Formula  Space group  Functional  Real permittivity ε′ at 633 nm  Im(ε) at 633 nm
Sr3Zn3Si2  Cmcm, No. 63  r²SCAN  1.6  17
Ca3Cu3Zn  C2/m  r²SCAN  -11  11
HfZrBiSb  P-6m2, No. 187  r2SCAN+rVV10  2.3  16
La3Mg2Pd4  C2/m, No. 12  r²SCAN  -5.4  13
Ba6Au5Sb  Immm, No. 71  r²SCAN  -1.3  10
Hf3Zr2Sb2  C2/m, No. 12  r²SCAN  4.0  20
B2 TiOs  -  r²SCAN  39  27
Ca3Ag4Au4  Immm, No. 71  r²SCAN  -12  13
BaRhBiAs  P4/nmm, No. 129  r2SCAN+rVV10  -3.0  9.1
Y2Ru2Sn  Immm  r²SCAN  0.35  18
Y2TeSe  R3m, No. 160  r2SCAN+rVV10  -6.7  9.0
La5IrAu2  Pbam  r²SCAN  -8.1  15
Ba2CuIO6  I4/mmm, No. 139  r²SCAN  2.9  4.6
Ru6Al5Si  Cmmm, No. 65  r²SCAN  -1.8  2.9
Cu7Ag  I4/mmm, No. 139  r²SCAN  -11  7.7
Ca2Pt6GaB  R-3m, No. 166  r²SCAN  0.51  20
LaMgCu4  F-43m, No. 216  r²SCAN  -9.0  17
MnNi5Si  P4/mmm, No. 123  r²SCAN  -0.29  30
Y3Mg3Au2Zn  P-62m  r²SCAN  -11  19
BaMg9Zn3  C2/m, No. 12  r²SCAN  -24  19
Ga2Sn2Bi  P4/mbm, No. 127  r2SCAN+rVV10  -41  23
ScFe2Ga  Pmma, No. 51  r²SCAN  -1.6  20
CaAu6In  Amm2, No. 38  r²SCAN  -17  9.2
NiZn15  P-6m2, No. 187  r²SCAN  -14  45